With r²SCAN+rVV10, we obtain for rhombohedral RbSmO2 (10-14) deposited on tetragonal CuInSe2 (101) a work of separation of 0.517 J/m², a shortest distance across of 1.80 Å and an interface dipole of -1.93 eV. With GGA-PBEsol, we obtain for AgRh2Zn3 in Cmmm a density of states within about 0.2 eV of the Fermi level of 0.163 states/eV per atom, a shear modulus (Hill average) of 72.56 GPa, a Young's modulus (Hill average) of 190.6 GPa, a Poisson's ratio (Hill average) of 0.313, a longitudinal speed of sound in a polycrystal of 5.087 km/s and a transverse speed of sound in a polycrystal of 2.652 km/s. Calculations on CaCuGe2O6 in C2/c with r²SCAN yield a field gradient Vzz (Ca) of -3.35 ×10²¹ V/m², a field gradient's asymmetry (Ca) of 0.95, a quadrupole coupling size (Ca) of 3.31 MHz, a highest NQR line (Ca) of 0.640 MHz, a field gradient Vzz (Cu) of 22.4 ×10²¹ V/m² and a field gradient's asymmetry (Cu) of 0.06. With GGA-PBEsol, we obtain for Pb3ZnSTe3 in Amm2 a formation energy of -0.35 eV per atom.